{"compound": "ScMnPt6 intermetallic", "space_group": "P4/mmm", "method": "DFT (PBEsol)", "current-weighted MFP at 300 K [nm]": 7.4, "conductivity spin polarization (σ_maj − σ_min)/(σ_maj + σ_min) [%]": 10}
{"compound": "MnNiP (manganese nickel phosphide)", "space_group": "P-62m", "method": "DFT (PBEsol)", "current-weighted MFP at 300 K [nm]": 12, "magnitude of the current spin polarization [%]": 0.0}
{"compound": "Co2FeAl intermetallic", "space_group": "P4/mmm", "method": "DFT (PBEsol)", "current-weighted MFP at 300 K [nm]": 30, "conductivity spin polarization (σ_maj − σ_min)/(σ_maj + σ_min) [%]": 51}
{"compound": "SmCoSb2", "space_group": "P4/nmm", "method": "DFT (PBEsol)", "current-weighted MFP at 300 K [nm]": 6.8, "magnitude of the current spin polarization [%]": 0.0}
{"compound": "monoclinic Cr3Se4", "space_group": "C2/m", "method": "DFT (PBEsol)", "current-weighted MFP at 300 K [nm]": 5.3, "conductivity spin polarization (σ_maj − σ_min)/(σ_maj + σ_min) [%]": 6}
{"compound": "Fe3Ni20B6 (iron nickel boride)", "space_group": "Fm-3m", "method": "DFT (PBEsol)", "current-weighted MFP at 300 K [nm]": 10, "conductivity spin polarization (σ_maj − σ_min)/(σ_maj + σ_min) [%]": 53}